First-principles data

formula & space group & theory & remark & result \\
\hline
Yb₃Cu₂Te₄ & F-43m, No. 216 & r2SCAN+rVV10 & - & total magnetic moment per formula unit 0.00 μB \\
Mg₃In₄ & I4/mmm, No. 139 & r2SCAN+rVV10 & - & magnetic moment 0.00 μB per formula unit \\
CsTi₂Bi₂O & P4/mmm, No. 123 & r2SCAN+rVV10 & the magnetic order is undecided & total magnetic moment 0.00 μB/formula unit \\
B₂CO & Pm, No. 6 & r²SCAN & - & magnetic moment 0.00 μB/formula unit \\